Calculated properties

Crystal, Space group, Theory, Result
ThV2Si2C, P4/mmm, r2SCAN, volume of the conventional unit cell 90.84 Å³; number of atoms in the cell 6; volume per atom 15.14 Å³
B8 aluminum monophosphide, -, PBEsol, volume of the unit cell 63.59 Å³; number of atoms in the cell 4; volume per atom 15.90 Å³